## CuTa₂B₂ [R3̄m]
r2SCAN meta-GGA results
total magnetic moment: 0.00 μB/formula unit

## V₅CrO₆ [R3̄m]
r2SCAN+U results
magnetic moment: 0.00 μB/formula unit

## Ba3Zn7O10 [Cmc21]
r2SCAN meta-GGA results
total spin moment per formula unit: 0.00 μB

## Ni₂CoPt₆Cd₃ [C2/m]
HSE03 results
remark: another spin order may be lower
magnetic moment per formula unit: 5.35 μB

## PdCr₂V₃ [P4/mmm]
r2SCAN meta-GGA results
net moment per formula unit: 1.05 μB

## KNi2P2 [C2/m]
r2SCAN meta-GGA results
magnetic moment per formula unit: 0.00 μB

## Cd₂RuSb [P4₂/mnm]
r2SCAN meta-GGA results
magnetic moment: 0.00 μB/formula unit

## TiLi₂TeO₆ [Pnn2]
r2SCAN+rVV10 results
net magnetic moment: 0.00 μB/formula unit

## Ta2B [P-3m1]
r2SCAN meta-GGA results
magnetic moment: 0.00 μB per formula unit

## RuPbAg₂Br₈ [P2/m]
r2SCAN+rVV10 results
magnetic moment per formula unit: 0.00 μB

## FeLiPO₄ [Pnma]
r2SCAN meta-GGA results
remark: not the ground state
total spin moment per formula unit: 4.00 μB

## Th₂Se₃ [Pnma]
r2SCAN+rVV10 results
remark: the magnetic order is undecided
total magnetization: 0.28 μB per formula unit

## Ru₂TiKO₆ [Cmcm]
r2SCAN meta-GGA results
remark: the magnetic order is undecided
total spin moment per formula unit: 1.0 μB

## Ti₄Sb₂Se₃S₈ [P3]
r2SCAN+rVV10 results
total spin moment: 0.00 μB per formula unit

## chalcopyrite ZnGeP2 [I-42d]
HSE06 hybrid DFT results
total spin moment: 0.00 μB/formula unit

## TiSn3Sb5 [Pm]
r2SCAN+rVV10 results
magnetic moment: 0.00 μB per formula unit

## BeGeN₂ [P4̄m2]
r2SCAN+rVV10 results
magnetic moment per formula unit: 0.00 μB

## Mn2FeNi9 [P-3m1]
r2SCAN meta-GGA results
magnetic moment: 16.41 μB/formula unit

## WGa2 [P6222]
r2SCAN meta-GGA results
total magnetic moment: 0.00 μB per formula unit

## IrPt3Ni3 [R-3]
HSE06 hybrid DFT results
remark: another spin order may be lower
total spin moment per formula unit: 5.38 μB

## BaLi₂I₄ [I422]
r2SCAN meta-GGA results
magnetic moment: 0.00 μB per formula unit

## Sn₂C [Pmma]
r2SCAN meta-GGA results
remark: the magnetic order is undecided
total magnetic moment per formula unit: 0.11 μB

## Ga₂ZnZr₅ [Cmcm]
r2SCAN meta-GGA results
magnetic moment: 1.46 μB/formula unit

## Mn₆NdGe₆ [P6/mmm]
r2SCAN meta-GGA results
remark: 4f moments left out; the magnetic order is undecided
total magnetic moment: 0.00 μB per formula unit